Simulation summary

According to HSE06 hybrid DFT, the hexagonal ZnO (10$\bar{1}$0)/6H SiC (0001)B interface (remark: this method missed its lab check) has a conduction offset (film less substrate) of -3.06 eV.
According to r²SCAN+rVV10 with HSE06 band edges, the tetragonal RuIn$_3$ (101)/cubic Ca$_3$BiN (110) interface has a conduction offset (film less substrate) of -0.30 eV.
According to r²SCAN+rVV10 with HSE06 band edges, F-43m AlP(110) on R-3m Bi2Te3(0001) has a conduction offset (film less substrate) of 1.71 eV.
At the r²SCAN+rVV10 with dielectric-dependent hybrid r²SCAN band edges level, the cubic GaP (110)/tetragonal CuInS$_2$ (110) interface (remark: this method missed its lab check) shows a conduction offset (film less substrate) of 1.03 eV.
According to r²SCAN+rVV10 with HSE06 band edges, the monoclinic As$_2$Te$_3$ (001)/rhombohedral GeSb$_2$Te$_4$ (0001) interface has a conduction offset (film less substrate) of 0.364 eV.